r2SCAN+rVV10 gives Ag₂InSbS₄ (100) (Pmn2₁) (terminated by Ag over S, from the bulk band edges) a surface electron affinity (EA) of 5.34 eV. HSE06 hybrid DFT predicts that Ba₂ZnN₂ (I4/mmm) has a ΔH_f of -0.42 eV per atom. r2SCAN meta-GGA predicts that LiCaRhF₆ (P3̄1c) has a m*_h,∥c of 34 mₑ. r2SCAN meta-GGA predicts that ordered Ga₀.₅Al₀.₅As₀.₇₅Sb₀.₂₅ (C2) (biaxial ε_∥ = -2%, (001) plane) has a minimum optical phonon frequency ω_min at the Γ point (imaginary modes negative) of 78.87 cm⁻¹.